First-principles data

formula & space group & system & method & remark & result & measured \\
\hline
K2NiF4-type Ca2GeO4 & I4/mmm & holes & HSE06+SOC & - & 900 K Seebeck coefficient when doped to 1e+18 carriers per cubic centimeter 773 μV/K; 900 K Seebeck coefficient when doped to 1e+19 carriers per cubic centimeter 575 μV/K; 900 K Seebeck coefficient when doped to 1e+20 carriers per cubic centimeter 378 μV/K; 900 K Seebeck coefficient when doped to 1e+21 carriers per cubic centimeter 190 μV/K & - \\
Ca4La2Bi3O2 & I4/mmm, #139 & - & r²SCAN+rVV10 & - & L* 66; a* -5; CIELAB b* (+ yellow, − blue) 1; chroma (C*_ab) 5 & - \\
ZrB2 on α-Ga2O3(11-20) & - & - & r²SCAN with HSE06 band edges & this method failed its lab check & Φ_Bn 0.47 eV; Φ_Bp 4.15 eV & - \\
hcp Dy & P63/mmc, #194 & - & LAK & 4f moments left out & m_spin(Dy) 0.39 μB & ordered moment 9.5 μB (hexagonal, for Dy, neutron diffraction) \\
La6SnP4 & Cmcm, #63 & - & r²SCAN+rVV10 & - & average Bader volume of La 25.2 Å3; average Bader volume of Sn 48.0 Å3; average Bader volume of P 32.7 Å3 & - \\
wurtzite GaN & P63mc & Si on Ga's site, in the growth that favours it most & r²SCAN with HSE06 band edges & further charges may be stable & formation energy (charge +1, Fermi level at VBM) -2.14 eV; formation energy (charge 0, Fermi level at VBM) 1.03 eV & - \\
LiLa3GeS7 & P63, #173 & - & DFT (r2SCAN) & - & average volume per atom 22.8 Å³ per atom & - \\
Al3O3(PO4) & R3m & - & DFT (r2SCAN) & signs depend on the cell's orientation & r22^ion 0.71 pm/V; r13^ion 0.62 pm/V; r51^ion 0.40 pm/V; r33^ion 0.13 pm/V & - \\
MgYAuAg & F-43m & (110) surface, 7.3 Å film & DFT (r2SCAN) & - & WF 3.47 eV & - \\
ordered Hf0.5Zr0.5O2 & Pc, #7 & F-Ga pair (F_O–Ga_Hf), ordered mixed crystal & PBE0 & - & binding energy for F_O^1+ + Ga_Hf^0 → (F_O–Ga_Hf)^1+ (isolated defects minus complex) 0.27 eV; binding energy for F_O^1+ + Ga_Hf^1- → (F_O–Ga_Hf)^0 (isolated defects minus complex) 0.48 eV & - \\
ferroelectric LiNbO3 & R3c & Na on Li's site, in the growth that favours it most & r²SCAN with HSE06 band edges & - & defect formation energy at mid-gap 0.50 eV & - \\
CoRh2GeO6 & R3, #146 & - & r²SCAN+U & - & Curie–Weiss θ -1.4 K & - \\
CdAl12O19 & P63/mmc & gap: HSE06, wavelength: 589, thickness: 500 & an independent-particle absorption spectrum (r²SCAN+rVV10, shifted to HSE06's gap) & - & calculated energy of the absorption threshold above the fundamental gap 0.64 eV; n(589 nm) 1.77; birefringence Δn at 589 nm 0.006 & - \\
ScSi on Si(111), with C segregated at the interface & - & - & r²SCAN with HSE06 band edges & this method failed its lab check & Φ_Bn 0.40 eV; Φ_Bp 0.72 eV & - \\
Ca4IrCu & C2/c, #15 & - & DFT (r2SCAN) & - & maximum ρλ over the transport axes 35.0 ×10⁻¹⁶ Ω m² & - \\
NaAl(CO3)(OH)2 & Imma & electrons & r²SCAN+SOC & - & 600 K Seebeck coefficient when doped to 1e+18 carriers per cubic centimeter -524 μV/K; 600 K Seebeck coefficient when doped to 1e+19 carriers per cubic centimeter -329 μV/K; 600 K Seebeck coefficient when doped to 1e+20 carriers per cubic centimeter -160 μV/K; 600 K Seebeck coefficient when doped to 1e+21 carriers per cubic centimeter -68 μV/K & - \\
ordered Hg0.5Zn0.5S & I-42d, #122 & - & r²SCAN+SOC & The undoped crystal's own electrons and holes change the coefficient by 10 μV/K or more up to 10¹⁸ per cm³ at 900 K, and the second set's often at heavier doping and lower temperature too. Those values hang on the gap, and on giving electrons and holes the same relaxation time. r2SCAN usually makes a gap too narrow. HSE06 gives these bands a gap of 1.62 eV & thermoelectric power of the undoped crystal at 600 K with density-of-states scattering -799 μV/K; thermoelectric power of the undoped crystal at 900 K with density-of-states scattering -521 μV/K & - \\
CrRh & Pmma, #51 & - & DFT (r2SCAN) & metallic, and in good metals electrons carry most of the heat & bulk modulus divided by modulus of rigidity 1.91; longitudinal sound velocity 5.61 km s⁻¹; sound velocity v_T (shear mode) 3.11 km s⁻¹; average speed of sound 3.47 km s⁻¹; Θ_D 433 K; κ_ph,min 1.2 W/m·K & - \\
MgSnSiO5 & Cc & - & HSE06+BSE & - & refractive index at 589 nm including excitonic effects 1.857 & - \\
Sr2SnS4 & Ama2 & - & r²SCAN+rVV10 and r²SCAN & signs depend on the cell's orientation & d15 -33.0 pC/N; d24 9.2 pC/N; d31 -10.3 pC/N; d32 1.9 pC/N; d33 7.0 pC/N & - \\
LuAg2 & I4/mmm, #139 & - & DFT-PBE & - & average volume per atom 20.7 Å³ per atom & - \\
Sr2Pt3Sn & R-3m, #166 & - & DFT (r2SCAN) & - & V_zz(Sr) 0.81 ×10²¹ V/m²; Sr quadrupolar asymmetry parameter η_Q 0.00; absolute value of the nuclear quadrupole coupling constant of strontium 6.01 MHz; highest Sr NQR frequency 1.00 MHz; V_zz(Sn) 3.06 ×10²¹ V/m²; Sn quadrupolar asymmetry parameter η_Q 0.00 & - \\
V2O5 & Pnma, #62 & interstitial H atom (H_i), in equilibrium with the competing phases the host would decompose into & r²SCAN+rVV10 with HSE06 band edges & - & formation energy (charge +1, Fermi level at VBM) -2.41 eV; formation energy (charge 0, Fermi level at VBM) 0.29 eV & - \\
sulvanite-type Cu3TaS4 & P-43m & F on S's site & r²SCAN with HSE06 band edges & - & zero-phonon line energy E_ZPL for capture of a hole by the defect with charge 0 2.01 eV; lattice relaxation energy for hole capture by the 0 charge state 0.50 eV; average phonon energy for hole capture in charge state 0 25 meV; lower-bound Huang-Rhys factor for capture of a hole by the defect with charge 0 20.3; classical barrier ΔE_b for non-radiative hole capture in the 0 charge state 1.14 eV; peak emission energy E_em for hole capture at charge 0 (if radiative) 1.51 eV & - \\
R-3 CrBr3(0001) on R-3m NiBr2(0001) & - & - & r²SCAN+rVV10 & - & work of separation W_sep 0.238 J m⁻²; shortest interatomic distance across the interface 3.78 angstrom; dipole potential step across the interface 0.0124 eV & - \\
ErIrSn & P-62m & - & DFT (r2SCAN) & - & absorptive part of the interband relative permittivity at 3 eV 17; absorptive part of the interband relative permittivity at 5 eV 10 & - \\
RhIrGe4 & C2/c, #15 & - & DFT (r2SCAN) & - & E_form -0.25 eV per atom & - \\
Mg3Pb3Se5Te & P3m1, #156 & - & hybrid DFT (HSE06) & - & effective mass of electrons 0.62 m₀ & - \\
CaMn2B6 & Immm, #71 & - & DFT (r2SCAN) & - & absolute value of the nuclear quadrupole coupling constant of manganese 16.3 MHz; highest Mn NQR frequency 4.46 MHz & - \\
CaZn13 & Fm-3c, #226 & - & DFT (r2SCAN) & - & shortest Zn–Zn distance 2.51 angstrom; Ca–Zn nearest-neighbor distance 3.49 angstrom & - \\
Ga4AlP2Sb3 & R3m & on the lattice of Ga4AlP2As3 & DFT (r2SCAN) & - & mean nearest-neighbour (NN) spacing 2.365 angstrom; mean bond length between the Sb site and its 4 nearest neighbours 2.483 angstrom & - \\
ScRuIn & I4mm, #107 & - & DFT (r2SCAN) & - & Sc–Ru nearest-neighbor distance 2.74 angstrom; Ru–In nearest-neighbor distance 2.85 angstrom & - \\